1. Na12B3N7 (P1): r²SCAN density 2.11 g/cm³, energy above competing phases 90 meV/atom, cohesive energy 3.40 eV/atom
2. Na2TlNiO4 (P2/m): r2SCAN+U formation energy -1.23 eV/atom
3. Na2ScMoO4 (P2/m): r2SCAN+U shifted to the HSE06 gap onset of direct absorption at 1 per μm 3.40 eV, calculated onset above band gap 0.14 eV, onset of direct absorption at 10 per μm 3.64 eV, direct absorption at 589 nm 0.00 per μm, efficiency of an ideal solar cell 0.5 μm thick by direct absorption 1.7 %
4. VCuGa2 (P4/mmm): r²SCAN log moment slope with log volume 4.10, hydrostatic bulk modulus 132 GPa